First-principles data

* NbMoC<sub>2</sub> (P-6m2, no. 187): PBEsol calculated electronic band gap 0.00 eV